Calculations on HfVSn2S8 in P3m1 (+1% (0001) biaxial strain) with PBEsol+DMFT yield a Sommerfeld coefficient γ of 62.04 mJ/(mol K²).